{"compound": "cubic nickel digermanide (NiGe₂)", "space_group": "Fm-3m, no. 225", "method": "DFT-r2SCAN", "volume of the conventional unit cell [Å³]": 183.5, "number of formula units Z": 4, "volume per atom [Å³]": 15.29}
{"compound": "Y2ZnNiSe5", "space_group": "Cm", "method": "r²SCAN+rVV10", "volume of the unit cell [Å³]": 2710, "number of atoms in the cell": 108}
{"compound": "PbO", "space_group": "P63/m", "method": "r²SCAN+rVV10", "unit cell volume (Z = 6) [Å³]": 255.4}
{"compound": "orthorhombic AlPdTb", "method": "DFT-r2SCAN", "cell volume [Å³]": 237.8, "number of atoms in the cell": 12, "volume per atom [Å³]": 19.82}